| formula | symmetry | case | theory | result |
|---|---|---|---|---|
| C₁₂H₁₂CoN₈ | P2₁/c | - | r²SCAN+rVV10 | bulk modulus B 26 GPa |
| Ca₅Si₂N₆ | C2/m | - | r2SCAN | r2SCAN-calculated gap in the absence of spin-orbit effects 2.90 eV |
| Cs₂CdTe₂ | Ibam | at 300 K | r²SCAN+rVV10 | κ_lat 0.63 W/m·K; κL (isotopically pure) 0.63 W/m·K; lattice thermal conductivity including grain-boundary scattering (100 nm grains) 0.53 W/m·K; lattice thermal diffusivity (D_lat) 0.69 mm²/s; isochoric heat capacity per unit volume 0.91 MJ/(m³ K); heat-capacity-weighted phonon–phonon linewidth in per cent of frequency 3.6 |
| TaNi | R-3m | (01-15) surface | r2SCAN | surface energy per unit area 2.83 J m⁻² |
| ScCrRu₄Ga₂ | P4/mmm | - | r2SCAN | wavelength of the dip in R(λ) 580 nm; minimum reflectance of the dip 55 % |
| Cu2CdGeSeS3 | Cm | - | r2SCAN | aa component of the lattice thermal conductivity tensor at 300 K (BTE with r2SCAN force constants) 4.78 W/m·K; b-axis κl at T = 300 K obtained by solving the BTE with the r²SCAN functional 4.48 W/m·K; lattice contribution to the c-axis thermal conductivity at 300 K from Boltzmann transport theory at the r2SCAN level 3.91 W/m·K; Λ50 at 300 K (phonon BTE, r2SCAN) 130.7 nm; isotropic average of the lattice thermal conductivity tensor at 300 K without isotopic disorder (phonon Boltzmann equation, r2SCAN meta-GGA) 4.24 W/m·K; four-phonon (4ph) share of scattering among the phonons responsible for heat transport at 300 K from the Peierls–Boltzmann equation in r2SCAN 15.3 % |
| AgMg2InSe4 | Cm | - | HSE06 + spin-orbit coupling | intrinsic conductivity normalised by the relaxation time τ at 600 K 8.7e-05 ×10¹⁸ per Ω m s; intrinsic conductivity normalised by the relaxation time τ at 900 K 0.0060 ×10¹⁸ per Ω m s |
| In₂AlSb₃ | I-4m2 | conduction-band electrons | HSE06 + spin-orbit coupling | maximum PF/τ at 300 K 12 ×10¹⁰ W/(m K² s); maximum PF/τ at 600 K 32 ×10¹⁰ W/(m K² s); maximum PF/τ at 900 K 60 ×10¹⁰ W/(m K² s) |